First-principles data

compound & space group & method & result \\
\hline
Pd6In2B & P4/mmm, No. 123 & r2SCAN & modulus of the boron nuclear quadrupole coupling e²Qq/h 0.273 MHz; frequency of the uppermost B NQR line 0.136 MHz \\
CsV2O4(IO3)3 & Ima2 & r2SCAN & modulus of the vanadium nuclear quadrupole coupling e²Qq/h 8.93 MHz; frequency of the uppermost V NQR line 1.74 MHz \\
HfGe & P63/mmc, No. 194 & r2SCAN & modulus of the germanium nuclear quadrupole coupling e²Qq/h 64.8 MHz; frequency of the uppermost Ge NQR line 10.8 MHz \\
Ni4TiS4 & I-42m & r2SCAN & modulus of the sulfur nuclear quadrupole coupling e²Qq/h 6.72 MHz; frequency of the uppermost S NQR line 3.36 MHz \\
Sc2IrCu & P4/mmm, No. 123 & r2SCAN & modulus of the copper nuclear quadrupole coupling e²Qq/h 5.94 MHz; frequency of the uppermost Cu NQR line 2.97 MHz \\
CoCu & R-3m, No. 166 & r2SCAN & modulus of the copper nuclear quadrupole coupling e²Qq/h 1.76 MHz; frequency of the uppermost Cu NQR line 0.879 MHz \\
Ge2As2Se5 & P-3m1, No. 164 & r²SCAN+rVV10 & modulus of the arsenic nuclear quadrupole coupling e²Qq/h 11.8 MHz; frequency of the uppermost As NQR line 5.90 MHz \\
BeV2O6 & C2/c, No. 15 & r2SCAN & modulus of the vanadium nuclear quadrupole coupling e²Qq/h 3.79 MHz; frequency of the uppermost V NQR line 0.741 MHz \\
KBa4As3O & I4/mcm & r²SCAN+rVV10 & modulus of the barium nuclear quadrupole coupling e²Qq/h 43.4 MHz; frequency of the uppermost Ba NQR line 25.1 MHz; main component Vzz of the EFG tensor at O -0.43 ×10²¹ V/m²; electric field gradient asymmetry η at the oxygen nucleus 0.00; modulus of the oxygen nuclear quadrupole coupling e²Qq/h 0.269 MHz; frequency of the uppermost O NQR line 0.081 MHz \\
ZrRuAl3 & Pm-3m, No. 221 & r2SCAN & modulus of the ruthenium nuclear quadrupole coupling e²Qq/h 37.4 MHz; frequency of the uppermost Ru NQR line 11.2 MHz \\
SrPuRuO6 & P-31c & r²SCAN+U & modulus of the ruthenium nuclear quadrupole coupling e²Qq/h 10.5 MHz; frequency of the uppermost Ru NQR line 3.06 MHz; main component Vzz of the EFG tensor at O 5.85 ×10²¹ V/m²; electric field gradient asymmetry η at the oxygen nucleus 0.85; modulus of the oxygen nuclear quadrupole coupling e²Qq/h 3.62 MHz; frequency of the uppermost O NQR line 0.981 MHz \\
BaCaTa2O7 & Immm, No. 71 & r2SCAN & modulus of the tantalum nuclear quadrupole coupling e²Qq/h 1433 MHz; frequency of the uppermost Ta NQR line 303 MHz \\